Computed values

rVV10 predicts that In5BiS2Se2Te5 [Cm] has an energy of mixing from Bi6S2Se2Te5 and In6S2Se2Te5 in the C2/m structure of -0.035 meV/atom.